Calculated properties

* triclinic NaPTeO5 [P-1, No. 2], hole transport: HSE06 + spin-orbit coupling Seebeck coefficient at 600 K (doping 1e+18 per cm³) 702 μV/K, Seebeck coefficient at 600 K (doping 1e+19 per cm³) 504 μV/K, Seebeck coefficient at 600 K (doping 1e+20 per cm³) 308 μV/K, Seebeck coefficient at 600 K (doping 1e+21 per cm³) 122 μV/K
* perovskite ZrCaS3, conduction electrons: HSE06 + spin-orbit coupling Seebeck coefficient at 300 K (doping 1e+18 per cm³) -541 μV/K, Seebeck coefficient at 300 K (doping 1e+19 per cm³) -354 μV/K, Seebeck coefficient at 300 K (doping 1e+20 per cm³) -202 μV/K, Seebeck coefficient at 300 K (doping 1e+21 per cm³) -58 μV/K
* orthorhombic ScLaSe3(121) slab [Pnma, No. 62]: r2SCAN+rVV10 surface ionization energy 5.94 eV
* diamond cubic Si [Fd-3m], Mo on Si's site, in the growth that favours it most: r2SCAN with HSE06 band edges (remark: further charges may be stable) formation energy with Fermi level in mid gap 4.23 eV
* monoclinic Cu2SiSe3 [Cc, No. 9], substitutional Al on the Si site (Al_Si): HSE transition level above valence band (0/-1) 0.05 eV, transition level below conduction band (0/-1) 1.35 eV
* hexagonal CuNdSi [P63/mmc, No. 194]: r²SCAN field gradient Vzz (Cu) 8.02 ×10²¹ V/m², field gradient's asymmetry (Cu) 0.00, quadrupole coupling size (Cu) 42.7 MHz, highest NQR line (Cu) 21.3 MHz, field gradient Vzz (Si) -0.30 ×10²¹ V/m², field gradient's asymmetry (Si) 0.00
* orthorhombic CuNb5 [Cmmm, No. 65], in the unit cell of V5Cu: rev-vdW-DF2 density of states within about 0.2 eV of the Fermi level 0.772 states/eV per atom
* rhombohedral Zn2Cd3SSe4 [R3m, No. 160]: r²SCAN electron effective mass 0.11 electron masses